Simulation summary

Within r2SCAN+rVV10, orthorhombic ZrGeSeS<sub>3</sub> (space group Cmc2<sub>1</sub>) is found to have a gravimetric heat capacity at constant volume (298 K) of 0.398 J g⁻¹ K⁻¹.
amorphous AgGeTeSe (atomic ratio Ag:Ge:Te:Se = 18:27:30:25) was studied in r2SCAN+rVV10 (remark: a learned potential made the glass; this method failed its lab check; its conductivities tend to be low), where its thermal conductivity at room temperature from Allen-Feldman theory equals 0.171 W m-1 K-1 and its thermal diffusivity at room temperature equals 0.118 mm²/s.